DFT results

Calculations on IrNiGeSi (space group Pmn2_1, #31) with PBEsol yield a conventional cell volume of 110.0 Å³ and a number of atoms in the cell of 8.

With revPBE+D3, we obtain for RhAs3 (space group Im-3, #204) a conventional cell volume (32 atoms) of 598.4 Å³.

Calculations on Nb3Pt4Sn4 (space group Pmm2) with r2SCAN yield a conventional cell volume (11 atoms) of 242.0 Å³.

With r2SCAN, we obtain for LaPtP (space group I4_1md, #109) a conventional cell volume of 254.6 Å³ and a number of formula units Z of 4.